[r²SCAN] KPaV2O8 (#164): main component V_zz of the EFG tensor at K = -1.27 ×10²¹ V/m², EFG asymmetry parameter η at the K site = 0.00, magnitude of e²qQ/h at the K site = 1.85 MHz, highest-frequency K NQR line = 0.925 MHz, main component V_zz of the EFG tensor at Pa = -28.6 ×10²¹ V/m², EFG asymmetry parameter η at the Pa site = 0.00
[r²SCAN] NaSn4(PO4)3 (#161): main component V_zz of the EFG tensor at Na = 0.55 ×10²¹ V/m², EFG asymmetry parameter η at the Na site = 0.00, magnitude of e²qQ/h at the Na site = 1.39 MHz, highest-frequency Na NQR line = 0.697 MHz, main component V_zz of the EFG tensor at P = -0.35 ×10²¹ V/m², EFG asymmetry parameter η at the P site = 0.72